Computed values

scandium germanide Sc5Ge2 (Ibam) by DFT (r2SCAN) → volume of the unit cell (28 atoms) 583.0 Å³, volume per atom 20.82 Å³
intermetallic TiNiAl6 (C2/m) by PET-OMat-S (machine-learned potential) → volume of the unit cell (Z = 2) 240.6 Å³, volume per atom 15.04 Å³
intermetallic TiNb3Li4 (Im-3m) by DFT (r2SCAN) → conventional cell volume (16 atoms) 244.4 Å³, volume per atom 15.28 Å³
RbLiCdSeS (C2221) by PET-OMAD-S (machine-learned potential) → unit cell volume 497.1 Å³, number of formula units Z 4
intermetallic PuPd2 (I4/mmm) by DFT-PBEsol → unit cell volume (12 atoms) 227.3 Å³, volume per atom 18.94 Å³
intermetallic VCo2Pt6 (Fmmm) by DFT (r2SCAN) → unit cell volume (36 atoms) 509.8 Å³
HfSiO4 (P-3m1) by WC → unit cell volume (12 atoms) 270.4 Å³, volume per atom 22.53 Å³
Sr2Au3Bi (Fmmm) by r²SCAN+rVV10 → unit-cell volume 1304 Å³, number of atoms in the cell 48
intermetallic ZrNi2Cu (I4/mmm) by DFT-PBEsol → unit-cell volume (Z = 2) 104.5 Å³
MgO (Fm-3m) by DFT (r2SCAN) → conventional cell volume (8 atoms) 73.84 Å³
Ti4CN2 (I4/mmm) by PET-MAD-S 1.6 (machine-learned potential) → cell volume (Z = 2) 153.9 Å³, volume per atom 10.99 Å³
Al3N2P (P3m1) by DFT-PBEsol → unit cell volume (Z = 2) 158.9 Å³
titanium tantalum niobium nitride Ti2TaNbN4 (Pmm2) by SevenNet-0 (machine-learned potential) → cell volume 82.05 Å³, number of formula units Z 1
intermetallic CoNiCu (I4mm) by MACE-MPA-0 (machine-learned potential) → cell volume V 67.85 Å³, number of formula units Z 2, volume per atom 11.31 Å³
bcc Fe (Im-3m) by AM05 → cell volume V 21.70 Å³, number of atoms in the cell 2, volume per atom 10.85 Å³
perovskite-type NdRh3B by DFT (r2SCAN) → unit-cell volume 75.65 Å³, number of atoms in the cell 5
NaCl-type RaO by GAM → unit cell volume (8 atoms) 198.5 Å³
barium rhodium protactinium oxide Ba2RhPaO6 (Fm-3m) by DFT (r2SCAN) → volume of the unit cell (Z = 4) 594.4 Å³
intermetallic MoCu (P63/mmc) by DFT (r2SCAN) → cell volume (Z = 2) 60.23 Å³, volume per atom 15.06 Å³
intermetallic V4Rh (C2/m) by DFT (r2SCAN) → unit cell volume (Z = 2) 132.3 Å³
intermetallic Sr6ZnAl (Pmmm) by DFT-PBEsol → cell volume 320.1 Å³, number of formula units Z 1
Ru4IrPtNi2Al8 (Fmm2) by DFT (r2SCAN) → volume of the unit cell (Z = 4) 834.8 Å³
Sr2MgSb2 (Cmc21) by DFT-PBEsol → volume of the unit cell (20 atoms) 660.4 Å³, volume per atom 33.02 Å³
Chevrel Mo6LiS8 by DFT-PBE → conventional cell volume (hexagonal axes, 45 atoms) 826.2 Å³, volume per atom 18.36 Å³
HgZnS2 (P63mc) by DFT-PBEsol → volume of the unit cell (8 atoms) 177.7 Å³, volume per atom 22.21 Å³
ZrSSe (P3m1) by rev-vdW-DF2 → unit cell volume 71.30 Å³, number of atoms in the cell 3
cubic BaPuO3 by HISS → volume of the conventional unit cell (5 atoms) 84.21 Å³, volume per atom 16.84 Å³
Ba2NiWO6 (Fm-3m) by r²SCAN+rVV10 → unit cell volume (Z = 4) 519.6 Å³
KAgN2S6 (R3m) by DFT-PBEsol → volume of the conventional unit cell (hexagonal axes) 631.6 Å³, number of atoms in the cell 30
gallium aluminum phosphide GaAl2P3 (Imm2) by GFN1-xTB (tight binding) → unit cell volume 261.1 Å³, number of atoms in the cell 12
BiPTa2O4S4 (Cm) by PET-OMAD-S+D3(BJ) (machine-learned potential) → cell volume (24 atoms) 415.6 Å³
hexagonal Na3Sb by r²SCAN+rVV10 → cell volume 230.0 Å³, number of formula units Z 2, volume per atom 28.75 Å³